DFT results

* YNi$_3$Co$_4$O$_{12}$ in Im$\bar{3}$: r2SCAN+U quadrupole coupling size (O) 6.94 MHz, highest NQR line (O) 2.08 MHz
* SrCeO2Br in Cmc21: r2SCAN+U quadrupole coupling size (O) 0.562 MHz, highest NQR line (O) 0.166 MHz, field gradient Vzz (Br) -4.61 ×10²¹ V/m², field gradient's asymmetry (Br) 0.04, quadrupole coupling size (Br) 34.4 MHz, highest NQR line (Br) 17.2 MHz
* RbLaSe$_2$ in R$\bar{3}$m: r2SCAN+rVV10 quadrupole coupling size (La) 21.7 MHz, highest NQR line (La) 4.65 MHz, field gradient Vzz (Se) 0.54 ×10²¹ V/m², field gradient's asymmetry (Se) 0.00
* VCr2Mn in Immm: r2SCAN meta-GGA quadrupole coupling size (Cr) 0.528 MHz, highest NQR line (Cr) 0.265 MHz, field gradient Vzz (Mn) -2.02 ×10²¹ V/m², field gradient's asymmetry (Mn) 0.88, quadrupole coupling size (Mn) 16.1 MHz, highest NQR line (Mn) 4.34 MHz